formula, space group, functional, result
ScRh₄Sn₆, "I4̄2m, tetragonal", r2SCAN, dNN(Rh–Sn) 2.57 Å; dNN(Sc–Rh) 3.12 Å
Mg₂Ru₅SiB₂, "P4/mbm, tetragonal", r2SCAN, dNN(Ru–B) 2.18 Å; dNN(Ru–Si) 2.49 Å; dNN(Mg–B) 2.59 Å
Hf3Ru4Sb, R-3m, r2SCAN, dNN(Hf–Ru) 2.75 Å; dNN(Ru–Sb) 2.81 Å
Cs₂PaCl₇, "C2/c, monoclinic", r2SCAN+rVV10, dNN(Pa–Cl) 2.60 Å; dNN(Cs–Cl) 3.43 Å
Pr₄N₂Se₃, "C2/c, monoclinic", r2SCAN, dNN(Pr–N) 2.34 Å; dNN(Pr–Se) 3.04 Å
Y₂Au₄Al, "R3̄m, rhombohedral", r2SCAN, dNN(Au–Al) 2.70 Å; dNN(Au–Au) 2.76 Å; dNN(Y–Au) 2.96 Å
K₂Pt(H₂O₂)(CN)₄, "C2/c, monoclinic", r2SCAN, dNN(O–H) 0.99 Å; dNN(C–N) 1.16 Å; dNN(Pt–C) 1.98 Å; dNN(K–O) 2.82 Å
Sc₈As₃P₃S, "R3̄m, rhombohedral", r2SCAN, dNN(Sc–P) 2.63 Å; dNN(Sc–S) 2.64 Å; dNN(Sc–As) 2.70 Å
MgPo(BO3)2, R-3, r2SCAN, dNN(B–O) 1.38 Å; dNN(Mg–O) 2.10 Å; dNN(Po–O) 2.27 Å
MgVCu₄Al₂, "P4/mmm, tetragonal", r2SCAN, dNN(Cu–Al) 2.57 Å; dNN(V–Cu) 2.57 Å; dNN(Mg–Cu) 2.61 Å
Pd₄PtInGe, "P4/mmm, tetragonal", r2SCAN, dNN(Pd–Ge) 2.50 Å; dNN(Pt–In) 2.84 Å
LaIn2Sn, P4/mmm, r2SCAN, dNN(In–In) 3.34 Å; dNN(La–Sn) 3.34 Å
NaSnS2, R-3m, r2SCAN, dNN(Sn–S) 2.73 Å; dNN(Na–S) 2.89 Å
LiZnF3, R3c, r2SCAN, dNN(Li–F) 1.93 Å; dNN(Zn–F) 1.99 Å
AgAu₆Ga, "P4/mmm, tetragonal", r2SCAN, dNN(Au–Au) 2.87 Å; dNN(Au–Ga) 2.87 Å; dNN(Ag–Au) 2.91 Å
Sc₂CoIr₅B₂, "P4/mbm, tetragonal", r2SCAN, dNN(Ir–B) 2.17 Å; dNN(Co–Ir) 2.61 Å; dNN(Sc–B) 2.62 Å
Rb3Ba2UTe6, C2/m, r2SCAN+rVV10, dNN(U–Te) 3.03 Å; dNN(Ba–Te) 3.46 Å; dNN(Rb–Te) 3.58 Å
NbW₄Cr, "P4/mmm, tetragonal", r2SCAN, dNN(W–Cr) 2.67 Å; dNN(W–W) 2.72 Å; dNN(Nb–W) 2.77 Å
Bi₄Mn₆O₁₉, "I23, cubic", r2SCAN+U, dNN(Mn–O) 1.87 Å; dNN(Bi–O) 2.44 Å
Fr₂CrI₄, "I4/mmm, tetragonal", r2SCAN+U+rVV10, dNN(Cr–I) 2.83 Å; dNN(Fr–I) 3.88 Å
Cs₃OsN₃, "P6₃/m, hexagonal", r2SCAN+rVV10, dNN(Os–N) 1.76 Å; dNN(Cs–N) 3.15 Å
Ni₈Si₂Sb, "C2/m, monoclinic", r2SCAN, dNN(Ni–Si) 2.25 Å; dNN(Ni–Sb) 2.43 Å
Cu5Ag2, I4/mmm, r2SCAN, dNN(Cu–Cu) 2.47 Å; dNN(Cu–Ag) 2.70 Å
YScMg₂, "P4/mmm, tetragonal", r2SCAN, dNN(Sc–Mg) 3.22 Å; dNN(Y–Mg) 3.22 Å